Calculated properties

Within r²SCAN, a complex of a Hf substitutional on Al and an O substitutional on N (Hf(Al)–O(N)) in w-aluminum nitride is found to have a (+2/+1) charge transition level above the VBM of 3.39 eV, a (+1/0) charge transition level above the VBM of 3.75 eV, a (0/-1) charge transition level above the VBM of 4.27 eV and a (-1/-2) charge transition level above the VBM of 4.72 eV.

Within HSE, Mo in an interstitial position (Mo(i)) in rhombohedral yttrium oxyfluoride (R-3m) (remark: further charges may be stable) is found to have a (+6/+5) charge transition level above the VBM of 0.74 eV, a (+6/+5) charge transition level below the CBM of 5.90 eV, a (+5/+4) charge transition level above the VBM of 1.00 eV, a (+5/+4) charge transition level below the CBM of 5.64 eV, a (+4/+3) charge transition level above the VBM of 1.88 eV and a (+4/+3) charge transition level below the CBM of 4.76 eV.

Within DD-RSH-CAM, a Zr substitutional on Zn (Zr(Zn)) in indium gallium zinc oxide (R3m) (remark: further charges may be stable) is found to have a (+2/+1) charge transition level above the VBM of 4.36 eV, a (+2/+1) charge transition level below the CBM of 0.11 eV, a (+1/0) charge transition level above the VBM of 4.44 eV and a (+1/0) charge transition level below the CBM of 0.03 eV.

O vacancy in TiSi2O6 (C2/c) (site 8f at 0.14 0.49 0.96) was studied in DD-RSH-CAM, where its (+2/+1) charge transition level above the VBM equals 4.08 eV, its (+2/+1) charge transition level below the CBM equals 3.37 eV and its (+1/0) charge transition level above the VBM equals 6.45 eV.